We ran DFT-r2SCAN on orthorhombic ordered Hf$_{0.5}$Zr$_{1.5}$Ir in Pmc2$_{1}$, orthorhombic and found that its nearest neighbours (Hf–Ir) is 2.64 Å and its nearest neighbours (Zr–Ir) is 2.65 Å.
We ran DFT-r2SCAN on orthorhombic BaCu$_{2}$SiTe$_{4}$ in I222, orthorhombic and found that its lattice constant a is 6.997 Å, its lattice constant b is 8.205 Å, its lattice constant c is 8.819 Å, its density is 5.267 g/cm³ and its mean distance to the nearest neighbour is 2.630 Å.
When NiAs-type magnesium selenide is calculated with HSE12, the calculated smallest direct gap is 3.800 eV. Experimentally, MgSe (zincblende, F-43m) has a band gap of 4.0 eV.
When hexagonal Sc$_{4}$SnN$_{2}$S in P-6m2, hexagonal is calculated with DFT-r2SCAN (remark: metallic, and in good metals electrons carry most of the heat), the electronic thermal conductivity by Wiedemann Franz at 300 K is 30 W/(m K), the bulk over shear modulus is 1.42, the longitudinal sound speed is 7.29 km/s, the transverse sound speed is 4.40 km/s, the mean sound speed is 4.86 km/s, the Debye temperature is 579 K and the minimum lattice thermal conductivity is 1.4 W/(m K).
When La2LuSbO7 in Imma is calculated with DFT-r2SCAN, the formation energy is -3.20 eV/atom.
When GdBiO4 in C2/c (at 600 K) is calculated with DFT-r2SCAN, the frequency below which heat is carried (50%) is 57 cm-1 and the frequency below which heat is carried (90%) is 284 cm-1.
When orthorhombic Pd$_{4}$CuSb in Cmmm, orthorhombic is calculated with DFT-r2SCAN, the volume is 15.3 Å³/atom.
When orthorhombic Ba$_{2}$ScGaO$_{5}$ in Imma, orthorhombic is calculated with DFT-r2SCAN, the rms displacement along one axis at 0 K (Ba) is 0.036 Å, the rms displacement along one axis at 0 K (Sc) is 0.041 Å, the rms displacement along one axis at 0 K (Ga) is 0.036 Å and the rms displacement along one axis at 0 K (O) is 0.062 Å.
We ran PET-OMat-S (machine-learned potential) on tetragonal TaIr$_{2}$Ga in I4/mmm, tetragonal and found that its lowest optical phonon at the zone centre (negative if imaginary) is 94.76 cm⁻¹.
We ran DFT-HSE06 on monoclinic CaV$_{3}$(P$_{2}$O$_{7}$)$_{2}$ in P2$_{1}$/c, monoclinic and found that its sizes of the largest moments within atomic spheres (V) is 2.26 μB.
We ran DFT-r2SCAN on hexagonal LaZrNi$_{8}$B$_{2}$ in P6/mmm, hexagonal and found that its absorption of a small sphere in water (400 to 700 nm) is 15 μm²/μm³ and its absorption of a small sphere in water (700 to 1350 nm) is 3.9 μm²/μm³.
When Fm-3m MgS(100) on R-3m AgScO2(01-12) is calculated with r²SCAN+rVV10 with HSE06 band edges, the valence offset (film less substrate) is 0.487 eV and the conduction offset (film less substrate) is 0.799 eV.
When hexagonal BaHSI in P6$_{3}$mc, hexagonal is calculated with WC, the volume is 32.5 Å³/atom.
We ran DFT-r2SCAN on monoclinic Zr$_{2}$TiNiPd$_{3}$As$_{4}$ in Pm, monoclinic and found that its states at the Fermi level per eV per atom of its element (Zr 4d) is 0.15, its states at the Fermi level per eV per atom of its element (Ti 3d) is 0.33, its states at the Fermi level per eV per atom of its element (Ni 3d) is 0.17, its states at the Fermi level per eV per atom of its element (Pd 4d) is 0.063, its states at the Fermi level per eV per atom of its element (As 4s) is 0.003 and its states at the Fermi level per eV per atom of its element (As 4p) is 0.069.
We ran DFT (LDA) on rhombohedral Cs$_{3}$K$_{2}$AgSb$_{2}$ in R-3m, rhombohedral and found that its calculated smallest direct gap is 1.432 eV.
When orthorhombic ZrMnSi in Pnma, orthorhombic is calculated with r²SCAN + spin-orbit coupling, the orbital moments (spins along a, Zr) is -0.004 μB.
We ran r²SCAN+rVV10 on a film of Cu (111) [Fm-3m] on MgCl$_{2}$ (0001) [P-3m1], fit 2 and found that its shortest distance across is 3.28 Å and its interface dipole is 0.664 eV.
We ran r²SCAN-L on Cs3RbSn4Sb4 in Cm (remark: doubtful: it includes the strain energy of another functional's geometry) and found that its formation energy is -0.43 eV/atom.
When ZnNiF5 in P21/c is calculated with r²SCAN+U, the net magnetic moment is 0.00 μB/atom.
We ran DFT-r2SCAN on cubic FeNi$_{24}$Ga$_{4}$Si$_{3}$ in Pm-3m, cubic and found that its shear modulus is 102 GPa and its Young's modulus is 264 GPa.
When trigonal La$_{2}$Ni$_{3}$PdGa$_{2}$ in P3m1, trigonal is calculated with DFT-r2SCAN, the calculated band gap is 0.00 eV.
When monoclinic HfTi$_{5}$N$_{5}$ in C2/m, monoclinic is calculated with DFT-r2SCAN, the highest mode slope is 3.2 cm-1/GPa, the highest mode Gruneisen parameter is 1.20, the least Gruneisen parameter of modes from 50 cm-1 is 0.45 and the bulk modulus is 246 GPa.
We ran DFT-HSE06 on the (001) surface of Ba4PtTi2O10 in Cmce (ending in half a plane of O over TiO2, from the bulk band edges) and found that its surface electron affinity is 2.48 eV.
When monoclinic ScTe$_{2}$ in C2/m, monoclinic is calculated with r²SCAN+rVV10, the sunlight absorbed by an opaque piece is 57 %, the daylight through a 10 nm film is 25 %, the width of hyperbolic range is 0.00 eV and the mean interband ε2 from 800 to 2500 nm is 8.4.